Simulation summary

formula & space group & functional & result \\
\hline
rock salt tantalum carbide & Fm$\bar{3}$m & rVV10 & unit cell volume (Z = 4) 91.07 Å³; volume per atom 11.38 Å³ \\
Na$_3$TaSe$_4$ & I$\bar{4}$2m & r2SCAN+D3(BJ)-ATM & unit cell volume (Z = 2) 502.2 Å³ \\
Ba$_2$CoBiO$_6$ & I4/mmm & PBE+U & unit cell volume (20 atoms) 292.0 Å³ \\
HfCrAl$_6$ & P4/mmm & PBEsol & unit cell volume (Z = 1) 124.3 Å³; volume per atom 15.54 Å³ \\
Bi4Ti3O12 & I4/mmm & r2SCAN & unit cell volume (Z = 2) 475.8 Å³ \\
SrGeRuO$_5$ & C2/c & r2SCAN & unit cell volume (32 atoms) 410.9 Å³; volume per atom 12.84 Å³ \\
Ru3Pt3Ga & P63/m & r2SCAN & unit cell volume 201.5 Å³; number of formula units Z 2; volume per atom 14.39 Å³ \\
BaTlO$_6$I & P312 & SevenNet-0 (machine-learned potential) & unit cell volume (Z = 1) 155.1 Å³; volume per atom 17.24 Å³ \\
W3Rh5 & Amm2 & r2SCAN & unit cell volume (Z = 2) 229.6 Å³ \\
InGaTe & P3m1 & HISS+SOC & unit cell volume 84.32 Å³; number of formula units Z 1; volume per atom 28.11 Å³ \\
vanadium pentafluoride & R3c & r2SCAN+rVV10 & unit cell volume (hexagonal axes) 2404 Å³; number of atoms in the cell 108; volume per atom 22.26 Å³ \\
Ga2SiSe & I-42d & LDA & unit cell volume 357.7 Å³; number of formula units Z 4; volume per atom 22.36 Å³ \\
Sr2MgGe2O7 & P-421m & PBE0 & unit cell volume (Z = 2) 357.1 Å³ \\
MnIr3O8 & Immm & r2SCAN & unit cell volume 247.2 Å³; number of formula units Z 2 \\
cubic perovskite cesium cadmium fluoride & Pm$\bar{3}$m & PBEsol & unit cell volume 89.40 Å³; number of atoms in the cell 5; volume per atom 17.88 Å³ \\
Na$_2$MnNiO$_3$ & P2$_1$2$_1$2$_1$ & PBE+U & unit cell volume (28 atoms) 379.7 Å³; volume per atom 13.56 Å³ \\